Computed values

r2SCAN with spin–orbit coupling predicts that SnRb$_{2}$Br$_{2}$F$_{4}$ (I4/mmm) has a VB spin splitting of 0.00 meV, a spin-splitting parameter α of the valence band of 0.00 eV Å, an energy separation of the spin-split conduction bands of 0.00 meV and a conduction-band spin-splitting constant α of 0.00 eV Å.
DFT (r2SCAN) gives the (0 1 0) facet of NaZr$_{2}$N$_{3}$ (sodium zirconium nitride) (Immm) a surface IP of 3.84 eV.
HSE06 with spin–orbit coupling gives holes in InTeSe3 (P21/m) a Seebeck coefficient α for a doping density of 1e+18/cm³ at 600 K of 7 μV K⁻¹, a Seebeck coefficient α for a doping density of 1e+19/cm³ at 600 K of 7 μV K⁻¹, a Seebeck coefficient α for a doping density of 1e+20/cm³ at 600 K of 10 μV K⁻¹ and a Seebeck coefficient α for a doping density of 1e+21/cm³ at 600 K of 34 μV K⁻¹.
r2SCAN with spin–orbit coupling predicts that Zn2TeSe (R3m) (remark: The undoped crystal's own electrons and holes change the coefficient by 10 μV/K or more up to 10¹⁸ per cm³ at 900 K, and the second set's often at heavier doping and lower temperature too. Those values hang on the gap, and on giving electrons and holes the same relaxation time. r2SCAN usually makes a gap too narrow. HSE06 gives these bands a gap of 1.26 eV) has an intrinsic σ/τ at 600 K of 0.00093 ×10¹⁸ per Ω m s and an intrinsic σ/τ at 900 K of 0.024 ×10¹⁸ per Ω m s.